Crystal & Space group & Functional & Result \\
\hline
Ag$_{8}$Ga$_{6}$Sn & R$\bar{3}$ & r²SCAN & mean Ag Bader volume 19.1 Å^3; mean Ga Bader volume 17.1 Å^3; mean Sn Bader volume 25.3 Å^3 \\
Cu2ZnGeTe3S & Cm & r2SCAN+rVV10 & number of 4p electrons per germanium atom in filled states 2.4; number of 5s electrons per tellurium atom in filled states 1.8; centroid of the occupied Te 5s PDOS (E$_{F}$ = 0) -11.94 eV; number of 5p electrons per tellurium atom in filled states 4.6; centroid of the occupied Te 5p PDOS (E$_{F}$ = 0) -3.45 eV; number of 3p electrons per sulfur atom in filled states 4.8 \\